{"compound": "CaRu2As2", "space_group": "I4/mmm", "method": "r²SCAN", "modulus of rigidity [GPa]": 59, "elastic modulus [GPa]": 148}